{"compound": "Co3Zn", "space_group": "P6_3/mmc, hexagonal", "method": "DFT (r2SCAN)", "density [g/cm³]": 8.83, "cohesive energy [eV/atom]": 3.86, "states at Fermi level [per eV per atom]": 0.88}
{"compound": "ZrOsSi", "space_group": "Pnma, orthorhombic", "method": "DFT (r2SCAN)", "density [g/cm³]": 10.58, "energy above competing phases [meV/atom]": 5, "cohesive energy [eV/atom]": 7.07, "states at Fermi level [per eV per atom]": 0.13}
{"compound": "Li6NBr3", "space_group": "Fm-3m", "method": "r²SCAN+rVV10", "density [g/cm³]": 2.78, "energy above competing phases [meV/atom]": 60, "cohesive energy [eV/atom]": 3.08}
{"compound": "RbCrF4", "space_group": "P4/mbm, tetragonal", "method": "r²SCAN+U", "density [g/cm³]": 3.97}
{"compound": "CdMo6Se8", "space_group": "R-3, rhombohedral", "method": "DFT (r2SCAN)", "density [g/cm³]": 6.95, "energy above competing phases [meV/atom]": 31, "cohesive energy [eV/atom]": 4.26, "states at Fermi level [per eV per atom]": 0.65}
{"compound": "La2Nb2As2O3", "space_group": "I4/mmm, tetragonal", "method": "DFT (r2SCAN)", "density [g/cm³]": 6.68, "cohesive energy [eV/atom]": 6.21, "states at Fermi level [per eV per atom]": 0.347}
{"compound": "Li2TaB4", "space_group": "P6/mmm, hexagonal", "method": "DFT (r2SCAN)", "density [g/cm³]": 5.11, "cohesive energy [eV/atom]": 5.64, "states at Fermi level [per eV per atom]": 0.12}
{"compound": "ZrTeS", "space_group": "P-3m1, trigonal", "method": "r²SCAN+rVV10", "density [g/cm³]": 5.22, "energy above competing phases [meV/atom]": 35, "cohesive energy [eV/atom]": 5.25, "states at Fermi level [per eV per atom]": 0.26}
{"compound": "molybdenum nickel boride", "space_group": "Immm, orthorhombic", "method": "DFT (r2SCAN)", "density [g/cm³]": 8.85, "energy above competing phases [meV/atom]": -24, "cohesive energy [eV/atom]": 6.16, "states at Fermi level [per eV per atom]": 0.35, "measured": "density 8.836 g/cm³"}
{"compound": "Re2O7", "space_group": "C2/m", "method": "r²SCAN+rVV10", "density [g/cm³]": 6.77, "cohesive energy [eV/atom]": 5.59, "measured": "Re2O7 (P212121): density 6.1 g/cm³ (298 K); Re2O7 (rhombic, P212121): cohesive energy 5.2299 eV per atom (0 K)"}
{"compound": "Ba2SiH", "space_group": "Pmn21", "method": "DFT (r2SCAN)", "density [g/cm³]": 4.29, "cohesive energy [eV/atom]": 3.16}
{"compound": "LiFeGe2O6", "space_group": "C2/c, monoclinic", "method": "r²SCAN+U", "density [g/cm³]": 4.63, "energy above competing phases [meV/atom]": 12}